Simulation summary

crystal	symmetry	method	minimum Cu–Au interatomic distance [angstrom]	minimum Au–Sn interatomic distance [angstrom]
Cu2Au2Sn	P4/mbm	r2SCAN	2.63	2.87